compound, symmetry, system, method, remark, E_surf [J m⁻²]
BaMg2Sn2 (106), P4/nmm, -, DFT-r2SCAN, -, 0.65
Pd8Sn2Ge (102), P4/mmm, -, DFT-r2SCAN, -, 1.45
lead hafnium oxide (310), I4/m, -, DFT-r2SCAN, -, 0.41
W2CoB2 (112), Immm, spin-unpolarized, DFT-r2SCAN, -, 3.28
La2BiN (100), P4/nmm, "top layer La2BiN, then La2BiN", r2SCAN+rVV10, -, 1.00
CaIr2Si2 (101), P4/nmm, -, DFT-r2SCAN, -, 1.67
Sr2Ga2TaSbO10 (100), P2/c, -, DFT-r2SCAN, may be polar, 1.16
Ta2CN (11-20), P3m1, film thickness 8.1 Å, DFT-PBEsol, -, 1.84